DFT results

[r2SCAN+rVV10 and r2SCAN] ordered MgTe0.75Se0.25 (space group R3m, #160): Fröhlich polaron constant α of conduction electrons = 0.627, polaron binding energy E_pol (electron) = 23 meV, polaron mass for electrons = 0.26 m₀, average LO phonon energy = 37 meV
[r2SCAN] LaInPO (space group R-3m, #166): Fröhlich polaron constant α of conduction electrons = 1.80, polaron binding energy E_pol (electron) = 88 meV, dimensionless Fröhlich hole–phonon coupling constant = 1.82, binding energy of the hole polaron = 86 meV, average LO phonon energy = 47 meV
[r2SCAN] Cu3PO4 (space group P-3m1, #164): Fröhlich polaron constant α of conduction electrons = 3.18, polaron binding energy E_pol (electron) = 108 meV, polaron mass for electrons = 1.9 m₀, dimensionless Fröhlich hole–phonon coupling constant = 5.89, average LO phonon energy = 33 meV
[r2SCAN] Ba3Co(CN)3 (space group P6_3/m, #176): Fröhlich polaron constant α of conduction electrons = 1.84, polaron binding energy E_pol (electron) = 65 meV, polaron mass for electrons = 1.4 m₀, dimensionless Fröhlich hole–phonon coupling constant = 2.49, binding energy of the hole polaron = 90 meV, polaron-renormalized hole effective mass = 3.2 m₀